Computed values

When Ag4La5 (C2/m) is calculated with r2SCAN, the elastic stiffness C46 is -0.1 GPa. When Cu2MnTe2 (F-43m) is calculated with r2SCAN, the formation enthalpy is -0.25 eV/atom. We ran r2SCAN on MgK2Si3O8 (P1) and found that its average electron effective mass is 0.50 m_0. When As on the Na site in Na3AsS3 (P213) (Wyckoff position 4a at (0.31, 0.31, 0.31), chemical potentials most favourable to the defect) is calculated with r2SCAN with HSE06 band edges (remark: further charges may be stable), the E_form at the VBM (q = +3) is -0.87 eV, the E_form at the VBM (q = +2) is -1.16 eV, the E_form at the VBM (q = +1) is 0.29 eV and the E_form at the VBM (q = 0) is 1.74 eV. We ran r2SCAN on a small electron polaron in IrSbS (Pbca) (remark: no self-trapped carrier was found) and found that its trapping energy is 0.00 eV. We ran PET-OMat-S (machine-learned potential) on Ba2AuP (R3m) and found that its atomic volume is 38.0 A^3/atom. We ran r2SCAN on CuY3SiSe7 (P63) (600 K) and found that its phonon thermal conductivity along the a axis is 0.83 W/m-K, its lattice thermal conductivity κl in the b direction is 0.83 W/m-K and its κL,c is 0.83 W/m-K. We ran GW (G0W0@r2SCAN) on Ag2Al2SeS3 (C2) and found that its theoretical band-gap energy is 3.21 eV. When P21/m MoTe2(001) on Fm-3m MnS(100) is calculated with r2SCAN+rVV10 (remark: this method failed a lab check: work of separation), the work of separation is 0.34 J m-2. We ran r2SCAN+rVV10 on Bi4GaSr2 (I4/mmm) and found that its L* value is 88, its CIELAB a* (+ red, − green) is 0.00, its yellowness (b*) is 2 and its CIELAB chroma is 2. We ran r2SCAN on Ag4SrAs2 (P42/mnm) and found that its rigidity modulus is 30.2 GPa, its tensile modulus is 79.8 GPa, its ν is 0.32, its crystallographic density Dx is 7.70 g/cm3, its K is 74.3 GPa and its A^U is 0.01. We ran DD-r2SCANH on PON (C2) and found that its excess of the smallest direct bandgap over the fundamental bandgap at the DD-r2SCANH level is 0.27 eV. When Ni3Pt4Cr (I4/mmm) is calculated with LDA, the magnetic moment per atom is 0.37 μB per atom. We ran GW (G0W0@r2SCAN) on Ru2O5 (C2/m) and found that its theoretical lowest direct bandgap is 1.02 eV, its renormalisation factor Z at the valence-band maximum is 0.67 and its quasiparticle weight at the conduction band minimum is 0.65. We ran r2SCAN+rVV10 on ReK2I6 (P21/c) and found that its formation enthalpy is -0.80 eV/atom. When Mg at the Bi position (site 2 of 2) in BiPd3 (Pmma) (site fraction 1/8) is calculated with rMS-RPBEl, the ΔE_sub is -0.98 eV. When a configurationally random alloy of PbSe0.114Te0.886 (Fm-3m) is calculated with r2SCAN+rVV10, the ⟨dNN(Pb–Te)⟩ is 3.24 Å and the ⟨dNN(Pb–Se)⟩ is 3.13 Å. When Co4Mg9La11 (Cmmm) is calculated with r2SCAN, the electric field gradient Vzz at Co is -2.16 ×10²¹ V/m², the Co quadrupolar asymmetry parameter ηQ is 0.78, the absolute value of the nuclear quadrupole coupling constant of cobalt is 21.9 MHz and the highest pure quadrupole resonance frequency of cobalt is 4.39 MHz. When Ir2Ni8Cr (C2/m) is calculated with r2SCAN, the magnetic moment per atom is 0.17 μB per atom. When Nb32N3 (P2/m) is calculated with r2SCAN, the Nb 4d contribution to N(EF) in states per eV per Nb atom is 0.86 and the N 2p contribution to N(EF) in states per eV per N atom is 0.085. When the (010) surface plane of BiGdO4 (C2/c) (terminated by 2 O over Gd, from the bulk band edges) is calculated with HSE06, the surface ionisation energy is 8.59 eV. We ran r2SCAN on ordered Mg0.6Zn0.4 (P42/mnm) and found that its elastic stiffness C11 is 79.7 GPa, its elastic stiffness C12 is 52.7 GPa, its elastic stiffness C13 is 26.2 GPa, its elastic stiffness C33 is 118 GPa, its elastic stiffness C44 is 27.6 GPa and its elastic stiffness C66 is 35.0 GPa. When ZnAu2TiLa (I-4m2) is calculated with HSE06, the density of states N(E) averaged over approximately EF ± 0.2 eV is 0.672 states/eV per atom. We ran r2SCAN on Bi2SrO6 (P-31m) and found that its average linear CTE at 200 K is 5.8 10⁻⁶/K, its average linear CTE at 300 K is 7.1 10⁻⁶/K, its average linear CTE at 400 K is 7.7 10⁻⁶/K, its average linear CTE at 500 K is 8.1 10⁻⁶/K, its average linear CTE at 700 K is 8.4 10⁻⁶/K and its average linear CTE at 1000 K is 8.6 10⁻⁶/K.